{"compound": "rubidium", "space_group": "I41/amd", "method": "DFT (LDA)", "electronic DOS in a window of about ±0.2 eV centered on the Fermi energy [states/eV per atom]": 0.821, "average band velocity magnitude at EF [10⁵ m/s]": 6.575, "structural energy difference ΔE relative to the bcc phase [meV per atom]": 59.20}
{"compound": "Mg4MnTe4Se", "space_group": "I-4", "method": "r2SCAN+rVV10", "magnetic moment [μ_B/atom]": 0.00}
{"compound": "BaZn2(AsO4)2", "space_group": "P21/c", "system": "Zn-on-Ba antisite defect (Zn_Ba), in the growth that favours it most", "method": "r2SCAN with HSE06 band edges", "defect formation energy at the valence band maximum (q = +2) [eV]": 0.55, "defect formation energy at the valence band maximum (q = 0) [eV]": 1.44, "defect formation energy at the valence band maximum (q = -1) [eV]": 6.18, "defect formation energy at the valence band maximum (q = -2) [eV]": 11.49}
{"compound": "amorphous Co39B23Fe21Zr17", "method": "DFT (r2SCAN)", "remark": "a learned potential made the glass", "specific heat capacity in the harmonic approximation at 100 K [kJ/(kg K)]": 0.218, "specific heat capacity in the harmonic approximation at 150 K [kJ/(kg K)]": 0.302, "specific heat capacity in the harmonic approximation at 200 K [kJ/(kg K)]": 0.352, "specific heat capacity in the harmonic approximation at 250 K [kJ/(kg K)]": 0.385, "specific heat capacity in the harmonic approximation at room temperature [kJ/(kg K)]": 0.406, "specific heat capacity in the harmonic approximation at 400 K [kJ/(kg K)]": 0.432}
{"compound": "Ti13O22", "space_group": "P-1", "method": "hybrid DFT (HSE06)", "max abs(m) in Ti atomic spheres [Bohr magnetons]": 0.68}
{"compound": "Na2HgI4", "space_group": "Fd-3m", "method": "r2SCAN+rVV10", "EFG asymmetry (I)": 0.00, "magnitude of CQ(I) [MHz]": 778, "highest I NQR frequency [MHz]": 233}
{"compound": "RaPb2S3", "space_group": "Immm", "method": "hybrid DFT (HSE06)", "calculated minimum vertical gap between the valence and conduction bands [eV]": 2.26, "calculated energy gap including spin-orbit interaction [eV]": 1.46, "calculated minimum direct band gap with spin-orbit coupling [eV]": 1.53}
{"compound": "Y4Zr3O12", "space_group": "P-1", "system": "Y monovacancy (V_Y), site 2i at 0.3 0.13 0.61", "method": "r2SCAN with HSE06 band edges", "remark": "further charges may be stable", "ε(2−/0) − Ev [eV]": 1.57, "Ec − ε(2−/0) [eV]": 4.25, "ε(3−/2−) − Ev [eV]": 1.72, "Ec − ε(3−/2−) [eV]": 4.11}
{"compound": "chromium selenide bromide", "space_group": "Pmmn", "method": "hybrid DFT (HSE06)", "calculated minimum vertical gap between the valence and conduction bands [eV]": 1.07}
{"compound": "Ca6Cu2Au", "space_group": "Immm", "method": "DFT (r2SCAN)", "Fermi-level density of states g(EF) in the presence of SOC [per eV per atom]": 0.80}
{"compound": "Cs2TeO2F4", "space_group": "C2/m", "method": "DFT (r2SCAN)", "minimum tellurium–oxygen bond distance d_min [Å]": 1.80, "minimum tellurium–fluorine bond distance d_min [Å]": 1.96, "minimum cesium–oxygen bond distance d_min [Å]": 3.14}
{"compound": "In4GaAs4P", "space_group": "Imm2", "method": "DFT-PBEsol", "ΔHf [eV/atom]": -0.21}
{"compound": "Ag6SeSF2", "space_group": "P1", "method": "HSE06 + SOC", "largest principal value of the undoped σ/τ tensor at 900 K [×10¹⁸ per Ω m s]": 0.0038, "intrinsic conductivity per relaxation time σ/τ at 900 K along the second most conductive axis [×10¹⁸ per Ω m s]": 0.0030, "smallest principal value of intrinsic σ/τ at 900 K [×10¹⁸ per Ω m s]": 0.0010}
{"compound": "C14H14N8NiO2", "space_group": "P21/c", "method": "r2SCAN+rVV10", "mean atomic volume [Å^3/atom]": 9.4}
{"compound": "garnet-type Mn3Fe2Ge3O12", "method": "r2SCAN+U", "saturation magnetization [T]": 0.26}
{"compound": "Ti3Zn", "space_group": "Pm-3n", "method": "PBEsol+SOC", "electronic DOS in a window of about ±0.2 eV centered on the Fermi energy [states/eV per atom]": 1.018}